Q: What does r²SCAN with HSE06 band edges give for a selenium vacancy defect (Vac_Se) in stannite-type InZn2CuSe4 (in the growth that favours it most) (remark: further charges may be stable)?
A: The formation energy with the Fermi level at midgap is 2.08 eV.

Task: estimate the r²SCAN with HSE06 band edges result for interstitial H in Rb2NaHoF6 (I4/m) (in the growth that favours it most).
Answer: formation energy with the Fermi level at midgap 0.96 eV

Task: estimate the r²SCAN with HSE06 band edges result for the sulfur self-interstitial (S_i) in monoclinic InAuS (P21/c, monoclinic) (in the growth that favours it most) (remark: further charges may be stable).
Answer: formation energy with the Fermi level at midgap 1.72 eV

Task: estimate the r²SCAN with HSE06 band edges result for substitutional magnesium on the copper site (Mg_Cu) in tetragonal Cu2AgPSe4 (I-42m, tetragonal) (in the growth that favours it most) (remark: further charges may be stable).
Answer: formation energy with the Fermi level at midgap 1.09 eV

Q: What does r²SCAN with HSE06 band edges give for a phosphorus vacancy defect (Vac_P) in orthorhombic BeSiAsP (I212121, orthorhombic) (in the growth that favours it most)?
A: The formation energy with the Fermi level at midgap is 2.54 eV.

Task: estimate the r²SCAN with HSE06 band edges result for the silver self-interstitial (Ag_i) in beta-VAgO3 (Cm, monoclinic) (in equilibrium with the phases into which the crystal would decompose) (remark: further charges may be stable).
Answer: formation energy with the Fermi level at midgap 0.17 eV

Q: What does r²SCAN with HSE06 band edges give for substitutional sodium on the strontium site (Na_Sr) in rock-salt SrO (in the growth that favours it most) (remark: further charges may be stable)?
A: The formation energy with the Fermi level at midgap is -0.59 eV.

Q: What does r²SCAN with HSE06 band edges give for a germanium vacancy defect (Vac_Ge) in monoclinic Mg3CaGeN4 (Cm, monoclinic) (in equilibrium with the phases into which the crystal would decompose)?
A: The formation energy with the Fermi level at midgap is 4.13 eV.